Calculated properties

At the r²SCAN-L level, Zn2C in #164 shows a unit cell volume of 38.55 Å³, a number of atoms in the cell of 3 and a volume per atom of 12.85 Å³.

According to DFT (r2SCAN), Ru3Si in P4/mmm has a cell volume of 51.96 Å³ and a number of formula units Z of 1.

At the rev-vdW-DF2 level, Sb4Se3 in #166 shows a conventional cell volume (hexagonal axes, 42 atoms) of 1189 Å³.

According to DFT (r2SCAN), PdBaGe3 in #107 has a unit cell volume of 218.1 Å³, a number of formula units Z of 2 and a volume per atom of 21.81 Å³.